Task: estimate the r2SCAN + spin-orbit coupling result for conduction electrons in Bi2Ag4O5 [Pnna].
Answer: Seebeck coefficient at 600 K (doping 1e+18 per cm³) -676 μV/K, Seebeck coefficient at 600 K (doping 1e+19 per cm³) -478 μV/K, Seebeck coefficient at 600 K (doping 1e+20 per cm³) -280 μV/K and Seebeck coefficient at 600 K (doping 1e+21 per cm³) -90 μV/K

Task: estimate the r2SCAN + spin-orbit coupling result for holes in InAuSe2 [I-42m].
Answer: Seebeck coefficient at 600 K (doping 1e+18 per cm³) 684 μV/K, Seebeck coefficient at 600 K (doping 1e+19 per cm³) 486 μV/K, Seebeck coefficient at 600 K (doping 1e+20 per cm³) 290 μV/K and Seebeck coefficient at 600 K (doping 1e+21 per cm³) 111 μV/K